* NaSr<sub>2</sub>AcTe<sub>2</sub>Se<sub>2</sub> (P2/m): HSE06 volume of the conventional unit cell (8 atoms) 269.9 Å³
* V<sub>3</sub>S (P4<sub>2</sub>/nbc): r2SCAN volume of the conventional unit cell (32 atoms) 398.1 Å³
* LaAuMn<sub>2</sub> (R3m): PBEsol (remark: not the ground state) volume of the conventional unit cell (hexagonal axes) 254.6 Å³, number of formula units Z 3
* RhSn<sub>2</sub> (Fm-3m): r2SCAN volume of the conventional unit cell (12 atoms) 255.6 Å³, volume per atom 21.30 Å³
* C<sub>4</sub>H<sub>13</sub>Na<sub>5</sub>O<sub>16</sub>P<sub>2</sub> (C2/c): r2SCAN+rVV10 volume of the conventional unit cell (160 atoms) 1562 Å³
* Pr<sub>2</sub>CoTiO<sub>6</sub> (Fm-3m): PBEsol volume of the conventional unit cell (40 atoms) 438.5 Å³
* VMo2C2 (R-3m): PBEsol volume of the conventional unit cell (hexagonal axes) 162.2 Å³, number of atoms in the cell 15
* Hg<sub>4</sub>ZnSe<sub>4</sub>Te (Imm2): r2SCAN+rVV10 volume of the conventional unit cell 574.8 Å³, number of formula units Z 2, volume per atom 28.74 Å³
* Pb<sub>2</sub>CdSeTe<sub>2</sub> (I4mm): PET-MAD-S 1.6 (machine-learned potential) volume of the conventional unit cell 371.8 Å³, number of atoms in the cell 12
* Mn<sub>4</sub>SbTe<sub>3</sub> (P-43m): r2SCAN volume of the conventional unit cell 248.8 Å³, number of formula units Z 1, volume per atom 31.10 Å³
* AuScNI (R3m): r2SCAN+D3(BJ) volume of the conventional unit cell (hexagonal axes, Z = 3) 227.0 Å³
* PbY<sub>16</sub>Ni<sub>15</sub>O<sub>56</sub> (R-3m): r2SCAN+U volume of the conventional unit cell (hexagonal axes) 2880 Å³, number of atoms in the cell 264